According to r2SCAN with HSE06 band edges, a magnesium vacancy defect in magnesium gallium fluoride (MgGaF5) (C2221) (growth conditions giving the lowest defect formation energy) has a formation energy with Fermi level at valence band top (charge 0) of 4.38 eV and a formation energy with Fermi level at valence band top (charge -2) of 9.51 eV.
According to r2SCAN+rVV10, cesium rubidium gold bromide (CsRbAuBr) (R3m) has a formation energy of -1.09 eV/atom.
At the r²SCAN level, a neutral vanadium vacancy defect in intermetallic VCr4Al (F-43m) (24-atom simulation cell) shows a density of states within about 0.4 eV of the Fermi level of 0.785 states/eV per atom.
At the r²SCAN level, RhAsO4 (Cmmm) shows a nearest neighbours (As–O) of 1.79 Å and a nearest neighbours (Rh–O) of 1.99 Å.
At the r²SCAN level, intermetallic La3Ga4Al7 (C2/m) shows a nearest neighbours (Ga–Al) of 2.61 Å and a nearest neighbours (La–Ga) of 3.17 Å.
At the r²SCAN level, intermetallic Nb3RhIr2 (P4/mmm) shows a plasma frequency of 7.28 eV, a rms Fermi velocity of 6.43 ×10⁵ m/s, a resistivity times mean free path of 6.32 ×10⁻¹⁶ Ω m², a lowest plasma frequency of 6.76 eV, a highest plasma frequency of 7.52 eV and a resistivity times mean free path along best axis of 5.79 ×10⁻¹⁶ Ω m².
According to r2SCAN+U, La5NiFe4O15 (C2/m) has an electrons per atom (filled shells, La 5d) of 1.1, a band centre from the Fermi level (filled shells, La 5d) of -3.14 eV, an electrons per atom (filled shells, La 4f) of 0.2, a band centre from the Fermi level (filled shells, La 4f) of -2.28 eV, an electrons per atom (filled shells, Ni 3d) of 8.1 and a band centre from the Fermi level (filled shells, Ni 3d) of -3.07 eV.
At the HSE06 + SOC level, holes in Ba4Ta2O9 (P63/m) (remark: The holes are so heavy that they may hop rather than move in bands, which the calculation assumes) shows a Seebeck coefficient at 300 K (doping 1e+18 per cm³) of 734 μV/K, a Seebeck coefficient at 300 K (doping 1e+19 per cm³) of 535 μV/K, a Seebeck coefficient at 300 K (doping 1e+20 per cm³) of 337 μV/K and a Seebeck coefficient at 300 K (doping 1e+21 per cm³) of 144 μV/K.
According to r²SCAN, Ce2Ni7-type La2Co7 has a mean Bader basin volume (La) of 19.8 Å³ and a mean Bader basin volume (Co) of 14.1 Å³.
At the r2SCAN+U level, MnSnGeO6 (P42nm) shows a shear modulus of 122 GPa and a Young's modulus of 311 GPa.
At the r²SCAN level, a neutral zinc vacancy defect in ZnSO4 (Pnma) (Zn-rich regime) shows a unrelaxed formation energy of 7.65 eV and a change of net moment of 0.0 μB.
At the r²SCAN level, ZrTiSb2 (P21) shows a mean Bader basin volume (Zr) of 16.1 Å³, a mean Bader basin volume (Ti) of 13.0 Å³ and a mean Bader basin volume (Sb) of 28.1 Å³.
At the HSE06+D3 level, C7H7FO4 (P-1) shows a theoretical smallest direct gap of 3.939 eV.
At the r2SCAN+rVV10 level, cesium silver niobium telluride (Cs2AgNbTe4) (P-1) shows a formation energy of -0.79 eV/atom.
At the r²SCAN level, intermetallic TiNb3 (P4/mmm) shows a volume of 17.9 Å³/atom.
According to HSE, Sn2ICl3 (C2/m) has a theoretical band gap of 3.11 eV.